1. Ba$_{2}$Pd$_{6}$BP (space group R$\bar{3}$m): r2SCAN field gradient Vzz (Ba) -3.29 ×10²¹ V/m², field gradient's asymmetry (Ba) 0.00, quadrupole coupling size (Ba) 18.8 MHz, highest NQR line (Ba) 9.38 MHz, field gradient Vzz (B) 0.59 ×10²¹ V/m², field gradient's asymmetry (B) 0.00
2. (10$\bar{1}$10)-oriented TeSe$_{2}$ surface (space group R$\bar{3}$m), Se termination above Se, Te and Se: r2SCAN+rVV10 surface energy 0.27 J/m²
3. RbCrCl$_{3}$ (space group C2/c): r2SCAN+U+rVV10 mean Bader charge (Rb) 0.88 e, mean Bader charge (Cr) 1.36 e, mean Bader charge (Cl) -0.75 e
4. RaCr$_{2}$Bi$_{2}$ (space group I4/mmm), at 2 GPa: HSE06 density of states within about 0.2 eV of the Fermi level 0.323 states/eV per atom, largest spin moment on one atom 3.988 μB
5. WS$_{2}$ (space group P6$_{3}$/mmc), diffusion of interstitial H, bulk 2H, charge state +1: HSE06 migration barrier (within the (0 0 1) plane) 0.29 eV
6. K$_{4}$Fe$_{3}$F$_{12}$ (space group C2/m): r2SCAN+U mean Bader charge (K) 0.90 e, mean Bader charge (Fe) 1.95 e, mean Bader charge (F) -0.79 e
7. GaAs, interstitial Co (Co$_\text{i}$): DD-RSH-CAM (remark: further charges may be stable) zero phonon line (electron capture at charge +2) 1.11 eV, relaxation energy (electron capture at charge +2) 0.43 eV, emission peak if radiative (electron capture at charge +2) 0.68 eV, emission width at 300 K (electron capture at charge +2) 0.35 eV
8. Mn$_{2}$Pt (space group Cmmm): r2SCAN net moment 0.00 μB per atom